{"compound": "BeCl₂", "space_group": "P3̄m1", "method": "PBEsol+D3(BJ)", "conventional cell volume [Å³]": 49.02, "number of atoms in the cell": 3}
{"compound": "Rb₅Sn₂I₃", "space_group": "C2", "method": "r2SCAN+rVV10", "volume of the conventional unit cell (40 atoms) [Å³]": 1933}
{"compound": "Tl₂Se₅", "space_group": "C2/m", "method": "DFT-r2SCAN", "cell volume (14 atoms) [Å³]": 401.7}
{"compound": "ScZrN₂", "space_group": "P6₃/mmc", "method": "DFT-PBEsol", "unit cell volume (16 atoms) [Å³]": 183.2}
{"compound": "Sr₂CuFeO₃Se", "space_group": "P4/nmm", "method": "MACE-MPA-0 (machine-learned potential)", "cell volume (Z = 2) [Å³]": 255.9}
{"compound": "TaZrCGe", "space_group": "P6̄m2", "method": "DFT-HSE06", "volume of the unit cell [Å³]": 120.6, "number of atoms in the cell": 8}
{"compound": "GeBiSbTe₄", "space_group": "R3m", "method": "rev-vdW-DF2", "unit cell volume (hexagonal axes) [Å³]": 649.0, "number of atoms in the cell": 21, "volume per atom [Å³]": 30.91}
{"compound": "MgLaNi₂Si₂", "space_group": "P3̄m1", "method": "GAM", "unit cell volume (Z = 1) [Å³]": 99.01}
{"compound": "CuGa₂AsS₂", "space_group": "I4̄m2", "method": "DFT-PBEsol", "volume of the conventional unit cell (Z = 2) [Å³]": 236.9, "volume per atom [Å³]": 19.74}
{"compound": "Ni₆SbS₂", "space_group": "I4mm", "method": "PET-OMat-S (machine-learned potential)", "cell volume V (Z = 2) [Å³]": 240.5}
{"compound": "Rh4As3", "space_group": "Pnma", "method": "DFT-r2SCAN", "unit cell volume [Å³]": 433.7, "number of atoms in the cell": 28, "volume per atom [Å³]": 15.49}
{"compound": "Ca₄Mg₄Si₃Ge", "space_group": "I4mm", "method": "DFT-HSE06", "cell volume [Å³]": 562.8, "number of formula units Z": 2}
{"compound": "NbFe₄Rh", "space_group": "F4̄3m", "method": "DFT-r2SCAN", "unit cell volume (24 atoms) [Å³]": 313.4}
{"compound": "NaTl₂CrCl₆", "space_group": "P3̄m1", "method": "r2SCAN+U", "unit-cell volume (Z = 1) [Å³]": 283.4, "volume per atom [Å³]": 28.34}
{"compound": "RuCu₅", "space_group": "Pm", "method": "PET-OMat-S (machine-learned potential)", "unit-cell volume [Å³]": 73.65, "number of formula units Z": 1}
{"compound": "FeSiO₃", "space_group": "Pbca", "method": "RPBE", "volume of the conventional unit cell (80 atoms) [Å³]": 1019}
{"compound": "Nb₄Mo₃Ir", "space_group": "Pmmm", "method": "DFT-r2SCAN", "cell volume (8 atoms) [Å³]": 132.3}
{"compound": "Ta₈V₈Fe₅Co₃", "space_group": "P422", "method": "DFT-HSE06", "volume of the conventional unit cell [Å³]": 334.2, "number of formula units Z": 1}
{"compound": "K2MgF4", "space_group": "I4/mmm", "method": "DFT-r2SCAN", "volume of the conventional unit cell (14 atoms) [Å³]": 207.2}
{"compound": "Cd3Hg2STe4", "space_group": "R3m", "method": "DFT-r2SCAN", "unit cell volume (hexagonal axes) [Å³]": 998.4, "number of atoms in the cell": 30}
{"compound": "TiSi₃O₈", "space_group": "C2", "method": "DFT-PBE", "conventional cell volume (24 atoms) [Å³]": 421.7}
{"compound": "Cs₂Ba₃(P₂O₇)₂", "space_group": "P2₁2₁2₁", "method": "BLYP", "volume of the conventional unit cell [Å³]": 1765, "number of formula units Z": 4}
{"compound": "ScCoSi", "space_group": "Pnma", "method": "DFT-PBE", "volume of the unit cell [Å³]": 175.7, "number of formula units Z": 4}
{"compound": "K₃Co₂O₃(PO₄)", "space_group": "P1", "method": "DFT-PBE", "volume of the conventional unit cell (13 atoms) [Å³]": 220.6}
{"compound": "SbAsS₃", "space_group": "Pnma", "method": "r2SCAN+rVV10", "unit cell volume (20 atoms) [Å³]": 466.4}
{"compound": "MgPtBi", "space_group": "F4̄3m", "method": "r2SCAN+rVV10", "volume of the unit cell (12 atoms) [Å³]": 267.0}
{"compound": "2H-AuAlO₂", "method": "MS0", "cell volume (8 atoms) [Å³]": 88.29}
{"compound": "Rh₇Ag", "space_group": "Fm3̄m", "method": "PET-OMat-S (machine-learned potential)", "cell volume (32 atoms) [Å³]": 461.3, "volume per atom [Å³]": 14.42}
{"compound": "ZnSe", "space_group": "P6222", "method": "DFT-HSE06", "volume of the conventional unit cell (6 atoms) [Å³]": 125.2, "volume per atom [Å³]": 20.87}
{"compound": "HgMg₃S₂Se₂", "space_group": "Pmm2", "method": "DFT-PBEsol", "unit cell volume [Å³]": 199.7, "number of formula units Z": 1}
{"compound": "NaCu₅S₃", "space_group": "P6₃22", "method": "DFT-r2SCAN", "cell volume V [Å³]": 289.4, "number of formula units Z": 2}
{"compound": "ScGaAl₂Se₆", "space_group": "R3", "method": "MACE-MPA-0 (machine-learned potential)", "unit-cell volume (hexagonal axes, Z = 3) [Å³]": 661.1}